Calculated properties

| Formula | Space group | System | Theory | Remark | Result |
|---|---|---|---|---|---|
| BMg3N3 | P4/mmm | Au_Mg defect (5-fold site), 1/24 substitution | DD-r2SCANH | doubtful | net magnetic moment of the simulation cell (spin only) 1 μ_B |
| Zr2Sn2S3Se5 | P3m1 | As substituting for Se (site 2 of 5), 1 in 20 | r2SCAN+rVV10 | doubtful: the moment doesn't fit the electron count, so bands are partly filled on this k-mesh | net magnetic moment of the simulation cell (spin only) 0.556 μ_B; maximum site-projected spin moment 0.145 μ_B |